Simulation summary

r2SCAN+U shifted to the HSE06 gap gives alpha-Mn2V2O7 a static refractive index n(0) of 2.27, an electronic contribution to the dielectric constant of 5.15, a refractive index at 589 nm of 2.58, a birefringence in the long-wavelength limit of 0.190, a birefringence at 589 nm of 0.349 and a lowest photon energy with direct absorption coefficient α_dir ≥ 1 μm⁻¹ of 2.23 eV.
hybrid DFT (HSE06) gives Ca3Ga2O6 (space group I4/mmm) an electronic contribution to the dielectric constant of 3.51, a refr. index of 1.87, a birefringence of 0.042, a sub-bandgap reflectance of 0.092 and an optical polarizability of 14.6 Å³ per formula unit.